According to r2SCAN, HfPtCu4 (F-43m) has an optical dielectric constant (real part, 633 nm) of 13 and an imaginary permittivity ε″ at 633 nm of 11.

At the r²SCAN+rVV10 level, CaYSb (I4/mmm) shows an optical dielectric constant (real part, 633 nm) of 6.7 and an imaginary permittivity ε″ at 633 nm of 5.7.

According to r2SCAN, W3Al4Ge2 (C2) has an optical dielectric constant (real part, 633 nm) of 13 and an imaginary permittivity ε″ at 633 nm of 17.

According to r2SCAN, Ga4Al3 (C2/m) has an optical dielectric constant (real part, 633 nm) of -55 and an imaginary permittivity ε″ at 633 nm of 26.

At the r2SCAN level, Sc3Nb (I4/mmm) shows an optical dielectric constant (real part, 633 nm) of -5.7 and an imaginary permittivity ε″ at 633 nm of 17.

According to r2SCAN, Ta4W3Rh (Pmmm) has an optical dielectric constant (real part, 633 nm) of -7.0 and an imaginary permittivity ε″ at 633 nm of 28.

According to r2SCAN, Fe2CoZn (P4/mmm) has an optical dielectric constant (real part, 633 nm) of -11 and an imaginary permittivity ε″ at 633 nm of 22.

At the r²SCAN+rVV10 level, BaCuBi2 (P4/nmm) shows an optical dielectric constant (real part, 633 nm) of 2.5 and an imaginary permittivity ε″ at 633 nm of 3.6.